DFT results

La₄AuGaO (space group Cmcm, No. 63) by r²SCAN => (ρλ)_max (worst transport axis) 127 ×10⁻¹⁶ Ω m²
Y6AgS4 (space group Cmcm) by r²SCAN => (ρλ)_max (worst transport axis) 40.9 ×10⁻¹⁶ Ω m²
RhAu₃Zn₄ (space group P4/mmm, No. 123) by r²SCAN => (ρλ)_max (worst transport axis) 17.2 ×10⁻¹⁶ Ω m²
Ti3Cu4Ga4 (space group Immm) by r²SCAN => (ρλ)_max (worst transport axis) 70.9 ×10⁻¹⁶ Ω m²
Ag₇Au₅ (space group C2/m, No. 12) by r²SCAN => (ρλ)_max (worst transport axis) 11.6 ×10⁻¹⁶ Ω m²
Ta₄VRu₅ (space group P4/mmm, No. 123) by r²SCAN => (ρλ)_max (worst transport axis) 15.5 ×10⁻¹⁶ Ω m²
CuSnSbS₄ (space group Imma, No. 74) by r²SCAN => (ρλ)_max (worst transport axis) 88.1 ×10⁻¹⁶ Ω m²
RbYAuTe3 (space group Cmcm) by r2SCAN+rVV10 => (ρλ)_max (worst transport axis) 806 ×10⁻¹⁶ Ω m²